First-principles data

Crystal; Symmetry; Functional; Remark; Magnetic moment [μB per formula unit]
Sc9B; P6322; r2SCAN; -; 6.13
rutile-type O2Si; -; r2SCAN; -; 0.00
B4Ca2Rh5; Fmmm; r2SCAN; -; 0.00
Mo3Fe3Al2; R-3m; PBEsol; another spin order may be lower; 1.79